First-principles data

Calculations on t-HfO2 (+1.6% axial strain along [110] at fixed cross-section) with PBEsol yield an axial stress under uniaxial loading (tensile positive) of 7.896 GPa.